DFT results

scheelite-type sodium perrhenate by r2SCANh => unit cell volume (Z = 4) 329.8 Å³
monoclinic CdMg₃O₈Zn₄ (Pm) by PBEsol => unit cell volume 197.8 Å³, number of atoms in the cell 16
monoclinic hexaindium heptasulfide (P2₁/m) by vdW-DF3-opt2 => unit cell volume 601.1 Å³, number of formula units Z 2
hexagonal B₂K₃O₁₂Ta₃ (P6̄2m) by r2SCAN => unit cell volume (Z = 1) 262.0 Å³, volume per atom 13.10 Å³